Compound & Symmetry & System & Theory & Remark & Result \\
\hline
CaGa2As2 & P63/mmc & Te on As's site & r²SCAN with HSE06 band edges & further charges may be stable & (+/−) level relative to the valence band maximum 0.43 eV; (+/−) level's depth below the conduction band minimum 0.05 eV \\
Sr₃InN & No. 221 & - & r²SCAN+rVV10 & - & In 5s electron count per atom (filled states) 1.7; indium 5s band centre (filled states only, Fermi level at zero) -5.05 eV; In 5p electron count per atom (filled states) 3.1; indium 5p band centre (filled states only, Fermi level at zero) -0.83 eV; N 2p electron count per atom (filled states) 4.8; nitrogen 2p band centre (filled states only, Fermi level at zero) -1.18 eV \\